DFT results

formula	symmetry	system	theory	remark	result
AuCu3-type ScGa₃	-	-	r2SCAN meta-GGA	-	ε2^inter(3 eV) 14; ε2^inter(5 eV) 9.7
La₂(CN₂)₃	R3̄c	-	r2SCAN with spin–orbit coupling	-	VB spin splitting 0.00 meV; spin-splitting parameter α of the valence band 0.00 eV Å; spin-orbit-induced spin splitting in the conduction band 0.00 meV; conduction-band spin-splitting coefficient α 0.00 eV Å
CuC₆N₂H₄SCl	Ima2	-	r2SCAN+rVV10 and r2SCAN	-	electron–LO-phonon coupling constant αe 2.79; conduction-band polaron binding energy 55 meV; e⁻ polaron eff. mass 4.6 mₑ; Fröhlich electron-phonon coupling parameter for holes 3.24; hole polaron stabilization energy 64 meV
Mg₃Nb₆O₁₁	P3̄m1	B substitutional on O (next to 1 Mg and 3 Nb), 1/22 substitution	HSE06 hybrid DFT	doubtful: it includes the strain energy of another functional's geometry	ΔE_sub 7.4 eV